1. Ga4PAs3 (Pm): TPSS unit cell volume 180.6 Å³, number of formula units Z 1
2. intermetallic NiAgPt5 (R3m): EAM (force field) cell volume V (hexagonal axes) 309.4 Å³, number of formula units Z 3
3. TaRhNiMn (I-4m2): DFT (PBEsol) (remark: not the ground state) conventional cell volume (Z = 2) 105.9 Å³
4. LaNi2GeAs (P4/nmm): DFT (r2SCAN) unit-cell volume 168.8 Å³, number of atoms in the cell 10
5. V2MoO6 (vanadium molybdenum oxide) (P21/c): r2SCAN+U volume of the unit cell 187.6 Å³, number of formula units Z 2
6. BPS4 (I222): optB86b-vdW cell volume V 258.2 Å³, number of atoms in the cell 12
7. TiSi2GeO8 (P-1): DFT (r2SCAN) conventional cell volume (12 atoms) 105.8 Å³
8. Hf2ZrSn2Se10 (hafnium zirconium tin selenide) (P-3m1): r2SCAN+D3(BJ) unit cell volume 385.2 Å³, number of atoms in the cell 15